DFT results

Q: What does r²SCAN+rVV10 give for BiZnF7 (space group Imma)?
A: The net magnetic moment μ is 0.00 μB/atom.

Task: estimate the r2SCAN result for MgRuP (space group Pnma).
Answer: net magnetic moment μ 0.00 μB/atom

Task: estimate the r²SCAN+U result for Sr3MgMn2O7 (space group Pmm2).
Answer: net magnetic moment μ 0.36 μB/atom

Task: estimate the LDA result for RbCrSe2 (space group R3m).
Answer: net magnetic moment μ 0.75 μB/atom

Q: What does r²SCAN+rVV10 give for CaSn4Te5 (space group Imm2)?
A: The net magnetic moment μ is 0.00 μB/atom.

Task: estimate the r2SCAN result for TeO2 (space group Pbcn).
Answer: net magnetic moment μ 0.00 μB/atom

Task: estimate the r2SCAN result for Be8BC3 (space group Pm-3m).
Answer: net magnetic moment μ 0.00 μB/atom

Task: estimate the WC result for MnCo2Tl3 (space group P4/mmm).
Answer: net magnetic moment μ 0.92 μB/atom

Task: estimate the r2SCAN result for Y2CoRuGa (space group Imm2).
Answer: net magnetic moment μ 0.30 μB/atom

Q: What does HISS give for Ti2TaV3C4 (space group P-3m1) (remark: doubtful: the cell isn't fully relaxed)?
A: The net magnetic moment μ is 0.31 μB/atom.

Q: What does r²SCAN+rVV10 give for SnSi2O5 (space group P-1)?
A: The net magnetic moment μ is 0.00 μB/atom.

Task: estimate the r2SCAN result for Zr8Fe2Zn (space group C2/m).
Answer: net magnetic moment μ 0.00 μB/atom

Task: estimate the HSE06 result for MnFe2MgN (space group P4/mmm) (+2% biaxial strain in the (001) plane).
Answer: net magnetic moment μ 1.67 μB/atom

Q: What does r2SCAN give for Y6NiSn2 (space group P-62m)?
A: The net magnetic moment μ is 0.40 μB/atom.

Q: What does r²SCAN+U give for Cu3Ta7O19 (space group P-1)?
A: The net magnetic moment μ is 0.00 μB/atom.

Q: What does r²SCAN+U give for HfV3O9 (space group P21/c)?
A: The net magnetic moment μ is 0.00 μB/atom.